Calculated properties

HfZr2Ru3 (P4/mmm), 99Ru Mössbauer spectrum
functional: DFT-r2SCAN
mean isomer shift δ with respect to metallic ruthenium: -0.06 mm/s

La₂Ru₃B₅ (C2, monoclinic), recoil-free γ-ray resonance absorption by ruthenium-99
functional: DFT-r2SCAN
mean isomer shift δ with respect to metallic ruthenium: -0.05 mm/s

Ru₆Al₅Si (Cmmm, orthorhombic), recoil-free γ-ray resonance absorption by ruthenium-99
functional: DFT-r2SCAN
mean isomer shift δ with respect to metallic ruthenium: -0.39 mm/s